Computed values

Compound & Symmetry & Method & Remark & Magnetic moment [μB per formula unit] \\
\hline
tetragonal intermetallic CoIn3 & P42/mnm & r2SCAN meta-GGA & - & 0.00 \\
trigonal KGeVCl6 & P312 & TASK & another spin order may be lower & 2.00 \\
Li6TeO6 & R-3 & r²SCAN+rVV10 & - & 0.00 \\
monoclinic intermetallic CoNi3Cu10 & C2 & HSE06 hybrid DFT & another spin order may be lower & 2.77 \\
orthorhombic intermetallic LaCu3 & Cmcm & r²SCAN+rVV10 & - & 0.00 \\
γ-dinickel orthosilicate & - & GGA-PBEsol & other calculations of this phase find no net moment & 4.00 \\
rhombohedral intermetallic Cr6Re7 & R-3m & r2SCAN meta-GGA & - & 0.00 \\
tetragonal cerium bismuth telluride CeBiTe & P4/nmm & BEEF-vdW & another spin order may be lower & 0.81 \\
LaC6 & P63/mmc & r2SCAN meta-GGA & - & 0.00 \\
cubic intermetallic Ti2VMo & F-43m & GGA-PBE & - & 0.00 \\
Rb2CrVF6 & I4/mmm & r²SCAN+U & - & 0.00 \\
Sc3PbC & Pm-3m & GGA-PBEsol & - & 0.00 \\
triclinic nickel cobalt selenide Ni2CoSe4 & P-1 & r2SCAN meta-GGA & - & 0.00 \\
orthorhombic intermetallic Ho2NiPt7 & Pmm2 & r2SCAN meta-GGA & 4f moments left out & 1.64 \\
BeCO3 & R-3c & r2SCAN meta-GGA & - & 0.00 \\
monoclinic scandium indium hafnium selenide ScInHfSe4 & P21/m & r²SCAN+rVV10 & - & 0.00 \\
orthorhombic lanthanum rhodium oxide & Pnma & r2SCAN meta-GGA & - & 0.00 \\
monoclinic vanadium(IV) oxide & C2 & HSE06 hybrid DFT & the magnetic order is undecided & 1.00 \\
NiO & Fm-3m & DFT-LDA & not the ground state & 0.01 \\
hexagonal zirconium iron antimonide ZrFeSb & P63mc & DFT-LDA & other calculations of this phase find no net moment & 0.9 \\
AuCrO2 & C2/m & HSEsol & - & 0.00 \\
tetragonal intermetallic TiCoNi2 & P4/mmm & r2SCAN meta-GGA & - & 0.8 \\
YPdSi & Pmmn & r2SCAN meta-GGA & - & 0.00 \\
orthorhombic Hg2BrCl & Pnma & r2SCAN meta-GGA & - & 0.00 \\